DFT results

Formula; Symmetry; Case; Functional; Remark; net spin moment [μ_B/atom]
tetragonal La₂FeAlO₆; I4/m; -1.5% (001) biaxial strain; HLE17; not the ground state; 0.5
rhombohedral Sc₃Se₂; R-3m; -; r²SCAN; -; 0.2
monoclinic PrZrCl₇; P2₁; -; r2SCAN+rVV10; 4f moments left out; 0.0
monoclinic calcium pyrovanadate; P2₁/c; -; r²SCAN; -; 0.0
rhombohedral LaMnP₂; R-3m; -; optB88-vdW; -; 0.6
triclinic Sr₈ScV₃O₁₆; P-1; -; r2SCAN+U; the magnetic order is undecided; 0.1
LiAgF2; R-3m; -; r2SCAN+rVV10; -; 0.0
cubic MgNbMn₄; F-43m; -; r²SCAN; -; 0.0
cubic RhFe₇; Fm-3m; -; r²SCAN; -; 2.6
tetragonal TiMn₂In; P4/mmm; lattice parameters set to TiMn₂Al values; TM; doubtful; 0.7
monoclinic ZnTiV(PO₄)₃; Cc; -; r2SCAN+U; -; 0.1
Re(NH3)2O(OH)2·2H2O; C2; -; r2SCAN+rVV10; -; 0.0
orthorhombic LiBaNpN₃; Cmcm; -; r²SCAN; -; 0.0
trigonal BiAlIrO₆; P-31c; -; r²SCAN; -; 0.0
monoclinic AlRuVO₅; Cc; -; r2SCAN+U; -; 0.0
trigonal LiCu₂Se₂; P-3m1; -; r²SCAN; -; 0.0
NiAg; Pmma; spins alternating (010) planes; PBEsol+SOC; doubtful; 0.0
orthorhombic CaEuRh₂In₄; Amm2; -; r²SCAN; -; 0.0
orthorhombic AgTaF₈; Pbcn; -; r2SCAN+rVV10; -; 0.0
Zr2GeN4; Pmma; -; r²SCAN; -; 0.0
orthorhombic CaCuPu₂O₈; Cmmm; -; r²SCAN; -; 0.2
NaBi2US6; R3; -; r2SCAN+rVV10; -; 0.1
cubic Mg₂Ge₃O₈; P4₃32; -; r2SCAN+rVV10; -; 0.0
tetragonal Ti₄BiSb; I4mm; -; r²SCAN; -; 0.3
monoclinic Ac₂ReO₆; P2₁/c; -; r²SCAN; -; 0.0
monoclinic C₅H₆MnN₂O₆; P2₁/c; -; r2SCAN+U+rVV10; -; 0.0
monoclinic PaPu₂F₁₂; C2/m; -; r2SCAN+U; -; 0.6
monoclinic Hf₂Zr₂MoC₅; C2/m; -; r²SCAN; -; 0.0
Cs7CuPt4Br8Cl16; Cmm2; -; HSEsol; -; 0.0
cubic Co₄RhIr; F-43m; -; r²SCAN; -; 1.6
monoclinic SnSi₂₃Se₄₈; C2; -; rev-vdW-DF2; -; 0.0
Be3GeP2Te2; P-4m2; -; r2SCAN+rVV10; -; 0.0